We ran PBEsol on C₄Ta₃Zr (space group #221) and found that its unit cell volume is 90.49 Å³ and its number of atoms in the cell is 8.

We ran SevenNet-0 (machine-learned potential) on MgO₂Zn (space group #12) and found that its volume of the unit cell is 158.4 Å³, its number of formula units Z is 4 and its volume per atom is 9.901 Å³.

We ran r²SCAN+rVV10 on defect chalcopyrite magnesium gallium selenide and found that its cell volume is 351.3 Å³, its number of atoms in the cell is 14 and its volume per atom is 25.09 Å³.

We ran PET-OMat-S (machine-learned potential) on Ge3C (space group P2/m) and found that its unit-cell volume (8 atoms) is 144.7 Å³.

When Al₃Ge₂PtZr₃ (space group #189) is calculated with PET-OMat-S (machine-learned potential), the unit cell volume (Z = 1) is 160.1 Å³.

When HgZn2Cd2STe4 (space group P1) is calculated with PBEsol, the volume of the conventional unit cell (10 atoms) is 294.5 Å³ and the volume per atom is 29.45 Å³.

We ran r2SCAN on Cl₁₂Cu₃KNa₄ (space group #204) and found that its volume of the unit cell is 949.6 Å³, its number of formula units Z is 2 and its volume per atom is 23.74 Å³.

When triniobium tin (space group #221) is calculated with PBE, the cell volume V is 75.71 Å³ and the number of formula units Z is 1.

When Ge₄Pb₇Si (space group #156) is calculated with PBEsol, the unit-cell volume (12 atoms) is 383.2 Å³.

When ilmenite lithium niobate is calculated with SevenNet-l3i5+D3(BJ) (machine-learned potential), the cell volume V (hexagonal axes, Z = 6) is 336.5 Å³.

When NiSi₄W (space group #12) is calculated with PBE, the volume of the unit cell (24 atoms) is 345.5 Å³ and the volume per atom is 14.40 Å³.

When Sn2Te5 (space group R-3m) is calculated with r2SCAN, the unit cell volume (hexagonal axes) is 704.8 Å³, the number of atoms in the cell is 21 and the volume per atom is 33.56 Å³.